Computed values

Formula, Space group, Functional, Result
K7Fe4Te8, Cc, r²SCAN+rVV10, energy above hull 0.0 meV/atom; cohesive energy 3.24 eV/atom; density 3.96 g/cm³; formation energy with spin-orbit coupling -0.801 eV/atom
BaCaMgSe3, Cmcm, r²SCAN+rVV10, energy above hull 49 meV/atom; cohesive energy 4.42 eV/atom; density 4.32 g/cm³
K2SrNpTe4, P2/m, r²SCAN+rVV10, energy above hull 43 meV/atom; cohesive energy 3.78 eV/atom; density 5.06 g/cm³; formation energy with spin-orbit coupling -1.444 eV/atom
TlCmTe2, R-3m, r²SCAN+rVV10, energy above hull 0.0 meV/atom; cohesive energy 4.03 eV/atom; density 8.34 g/cm³; net moment 0.00 μB per formula unit; formation energy with spin-orbit coupling -1.101 eV/atom
Ra3Hf2Se7, I4/mmm, r²SCAN+rVV10, energy above hull 4 meV/atom; cohesive energy 5.06 eV/atom; density 7.20 g/cm³; formation energy with spin-orbit coupling -1.952 eV/atom
CaFeSiO4·H2O, Cc, r²SCAN+U, energy above hull 3 meV/atom; density 3.14 g/cm³
CrZrF6, I4/mmm, r²SCAN+U, energy above hull 37 meV/atom; density 3.06 g/cm³
Li2ScInS4, P2/m, r2SCAN, energy above hull 38 meV/atom; cohesive energy 4.22 eV/atom; density 3.40 g/cm³
C23H22O5, P1, r²SCAN+rVV10, energy above hull 186 meV/atom; cohesive energy 5.07 eV/atom; density 1.43 g/cm³
usovite-type Ba2CaCuFe2F14, -, r²SCAN+U, energy above hull 0.0 meV/atom; density 4.60 g/cm³
Sr8Ag2Si, Cm, r2SCAN, energy above hull 103 meV/atom; cohesive energy 2.38 eV/atom; density 3.40 g/cm³
ZnFeSn2O6, P1, r²SCAN+U, energy above hull 42 meV/atom; density 6.51 g/cm³; formation energy with spin-orbit coupling -1.765 eV/atom
Fr2MnBr6, Fm-3m, r²SCAN+U+rVV10, energy above hull 34 meV/atom; density 5.31 g/cm³; formation energy with spin-orbit coupling -1.341 eV/atom
NaScSn2F8, P-1, r²SCAN+rVV10, energy above hull 50 meV/atom; cohesive energy 4.74 eV/atom; density 3.96 g/cm³; formation energy with spin-orbit coupling -3.119 eV/atom
Tl2CrCl3F, Cmmm, r²SCAN+U+rVV10, energy above hull 0.0 meV/atom; density 6.05 g/cm³; formation energy with spin-orbit coupling -1.503 eV/atom
BiMnSe2I, C2/m, r²SCAN+rVV10, energy above hull 4 meV/atom; cohesive energy 3.24 eV/atom; density 6.66 g/cm³; formation energy with spin-orbit coupling -0.611 eV/atom
Rb3KAu6S5, P31m, r²SCAN+rVV10, energy above hull 24 meV/atom; cohesive energy 3.47 eV/atom; density 6.41 g/cm³; formation energy with spin-orbit coupling -0.675 eV/atom
InHfF5, P2_1/c, r2SCAN, energy above hull 7 meV/atom; cohesive energy 5.32 eV/atom; density 6.16 g/cm³; formation energy with spin-orbit coupling -3.439 eV/atom
Sr6TiRu2O12, C2/m, r2SCAN, energy above hull 0.0 meV/atom; cohesive energy 5.65 eV/atom; density 5.61 g/cm³
C9H22ClNO6, P-1, r²SCAN+rVV10, energy above hull 185 meV/atom; cohesive energy 4.16 eV/atom; density 1.54 g/cm³
SrCa2Te3, Immm, r²SCAN+rVV10, energy above hull 11 meV/atom; cohesive energy 4.27 eV/atom; density 4.53 g/cm³; formation energy with spin-orbit coupling -1.945 eV/atom
apatite-type Ba5(AsO4)3Cl, -, r2SCAN, energy above hull 0.0 meV/atom; cohesive energy 5.15 eV/atom; density 5.02 g/cm³
C11H10N2O2, P21, r²SCAN+rVV10, energy above hull 171 meV/atom; cohesive energy 5.14 eV/atom; density 1.48 g/cm³
CaPdO3, P6_322, r2SCAN, energy above hull 52 meV/atom; cohesive energy 4.58 eV/atom; density 4.77 g/cm³